{"formula": "Ba2Pd4InAs3", "sg": "#115", "xc": "r2SCAN", "average atomic basin volume of barium from Bader analysis [Å3]": 24.7, "average atomic basin volume of palladium from Bader analysis [Å3]": 20.7, "average atomic basin volume of indium from Bader analysis [Å3]": 20.3, "average atomic basin volume of arsenic from Bader analysis [Å3]": 21.8}
{"formula": "CrNb2Te6", "sg": "#2", "xc": "r2SCAN+rVV10", "average atomic basin volume of niobium from Bader analysis [Å3]": 15.5, "average atomic basin volume of chromium from Bader analysis [Å3]": 11.8, "average atomic basin volume of tellurium from Bader analysis [Å3]": 34.2}
{"formula": "Ba2MnZn2As2O2", "sg": "#139", "xc": "r2SCAN", "average atomic basin volume of barium from Bader analysis [Å3]": 23.8, "average atomic basin volume of manganese from Bader analysis [Å3]": 11.9, "average atomic basin volume of zinc from Bader analysis [Å3]": 14.7, "average atomic basin volume of arsenic from Bader analysis [Å3]": 28.5, "average atomic basin volume of oxygen from Bader analysis [Å3]": 13.9}
{"formula": "Zr6Zn5Ga", "sg": "Immm", "xc": "r2SCAN", "average atomic basin volume of zirconium from Bader analysis [Å3]": 16.9, "average atomic basin volume of zinc from Bader analysis [Å3]": 19.5, "average atomic basin volume of gallium from Bader analysis [Å3]": 22.1}
{"formula": "Nb2Se9", "sg": "#15", "xc": "r2SCAN+rVV10", "average atomic basin volume of niobium from Bader analysis [Å3]": 13.0, "average atomic basin volume of selenium from Bader analysis [Å3]": 28.5}
{"formula": "BaMg9Al3", "sg": "#12", "xc": "r2SCAN", "average atomic basin volume of barium from Bader analysis [Å3]": 29.6, "average atomic basin volume of magnesium from Bader analysis [Å3]": 12.5, "average atomic basin volume of aluminum from Bader analysis [Å3]": 50.0}
{"formula": "Cu2Ag7", "sg": "#139", "xc": "r2SCAN", "average atomic basin volume of copper from Bader analysis [Å3]": 12.2, "average atomic basin volume of silver from Bader analysis [Å3]": 17.1}
{"formula": "ordered V2W2.5Mo0.5", "sg": "#12", "xc": "r2SCAN", "average atomic basin volume of vanadium from Bader analysis [Å3]": 10.9, "average atomic basin volume of tungsten from Bader analysis [Å3]": 17.7, "average atomic basin volume of molybdenum from Bader analysis [Å3]": 16.3}
{"formula": "AgZnIn2", "sg": "#166", "xc": "r2SCAN", "average atomic basin volume of silver from Bader analysis [Å3]": 20.8, "average atomic basin volume of zinc from Bader analysis [Å3]": 18.0, "average atomic basin volume of indium from Bader analysis [Å3]": 21.8}
{"formula": "ScTi2Pt3", "sg": "P2/m", "xc": "r2SCAN", "average atomic basin volume of scandium from Bader analysis [Å3]": 9.8, "average atomic basin volume of titanium from Bader analysis [Å3]": 9.9, "average atomic basin volume of platinum from Bader analysis [Å3]": 22.4}
{"formula": "Sr2Au4SnGe3", "sg": "#115", "xc": "r2SCAN", "average atomic basin volume of strontium from Bader analysis [Å3]": 19.1, "average atomic basin volume of gold from Bader analysis [Å3]": 25.9, "average atomic basin volume of tin from Bader analysis [Å3]": 23.0, "average atomic basin volume of germanium from Bader analysis [Å3]": 19.6}
{"formula": "L12 CrPd3", "sg": "Pm-3m", "xc": "r2SCAN", "average atomic basin volume of chromium from Bader analysis [Å3]": 10.7, "average atomic basin volume of palladium from Bader analysis [Å3]": 16.1}